First-principles data

According to HSE06, Ba3ZnSb2O9 (P63/mmc) has a computed bandgap energy of 4.13 eV. At the LDA level, LaTiAu2Zn (I-4m2) shows an average volume per atom of 20.1 A^3/atom. At the r2SCAN+U level, CoScO3 (Pnma) shows a computed minimum direct band gap of 2.10 eV. According to r2SCAN+rVV10, BiGaV2S6 (P21/m, no. 11) has an energy above the ground-state hull of 38 meV/atom, a cohesive energy of 4.31 eV per atom, a ρ of 4.65 g/cm3 and a ΔHf (incl. SOC) of -0.890 eV per atom.